With vdW-DF-cx, we obtain for CuPt-ordered InGaAs2 [R3m] a unit cell volume (hexagonal axes) of 316.4 Å³, a number of formula units Z of 3 and a volume per atom of 26.37 Å³.
With GAM, we obtain for Ba1 S2 [Immm] a unit cell volume (6 atoms) of 190.2 Å³ and a volume per atom of 31.70 Å³.
Calculations on Ca3 Rh1 Sr1 [Pm-3m] with r2SCAN yield a unit cell volume of 180.2 Å³ and a number of formula units Z of 1.
Calculations on La2RuRh3Ge4 [P-4m2] with r2SCAN yield a unit cell volume of 187.0 Å³ and a number of formula units Z of 1.